Simulation summary

DFT (PBEsol) run on tetragonal Al2MgGeN4 in I-42m, no. 121 finished: ε_s = 8.7
r²SCAN and r²SCAN+rVV10 run on orthorhombic Cd2HgSe2S in Cmc21, no. 36 finished: ε_s = 12.4
DFT (r2SCAN) run on orthorhombic ZnSrBaO3 in Cmcm, no. 63 finished: ε_s = 13.8
DFT (r2SCAN) run on triclinic AuZnF5 in P-1, no. 2 finished: ε_s = 5.8
DFT (r2SCAN) run on trigonal RbK2HoP2O8 in P-3m1, no. 164 finished: ε_s = 9.1
DFT (r2SCAN) run on monoclinic Al2Ca5Si3O14 in C2/c, no. 15 finished: ε_s = 15.4
r²SCAN+U and HSE06 run on triclinic CoNa4O4 in P-1, no. 2 finished: ε_s = 6.8
DFT (PBEsol) run on NaSc2BiO6 in R3, at 8 GPa finished: ε_s = 13.7
DFT (r2SCAN) run on triclinic RbCON4H in P-1, no. 2 finished: ε_s = 4.6
DFT (PBEsol) run on rhombohedral NbCu3SeTe3 in R3m, no. 160 finished: ε_s = 10.4
DFT (r2SCAN) run on monoclinic B5P2AsBi2 in C2, no. 5, at 10 GPa finished: ε_s = 12.2
DFT (r2SCAN) run on orthorhombic Mo2PrCsO8 in Pccm, no. 49 finished: ε_s = 9.5